Calculated properties

Q: What does DFT (LDA) give for a sheet of KYF2I2 [R3m] (2 layers)?
A: The cleaving energy is 0.6 J/m2.

Q: What does PBE+D3(BJ) give for a 2D form of CdI2-type HfS2 (3 layers thick)?
A: The cleaving energy is 0.4 J/m2.

Task: estimate the rVV10 result for a 2D form of 2H-NbS2 (4 layers thick).
Answer: cleaving energy 0.5 J/m2

Task: estimate the PET-OMAD-S+D3(BJ) (machine-learned potential) result for a 2D form of orthorhombic Sb2Se3 [Pnma, No. 62] (1-layer slab).
Answer: cleaving energy 0.9 J/m2

Q: What does SevenNet-0+D3(BJ) (machine-learned potential) give for a 2D form of alpha-PtO2 [P-3m1, No. 164] (1-layer slab)?
A: The cleaving energy is 0.4 J/m2.

Q: What does WC give for a 2D form of hexagonal TaSe2 [P63/mmc, No. 194] (2 layers thick) (remark: doubtful: it includes the strain energy of another functional's geometry)?
A: The cleaving energy is 0.1 J/m2.

Q: What does PET-OMat-S+D3(BJ) (machine-learned potential) give for a 2D form of monoclinic SnSSe [P21/m, No. 11] (1-layer slab)?
A: The cleaving energy is 0.3 J/m2.

Task: estimate the PET-OMat-S+D3(BJ) (machine-learned potential) result for a sheet of Ga2TeSe [R3m] (3 layers).
Answer: cleaving energy 0.3 J/m2